Computed values

Pb2TiSnO6 [Fm-3m, no. 225] / MACE-MPA-0 (machine-learned potential) / average volume per atom: 13 Å³/atom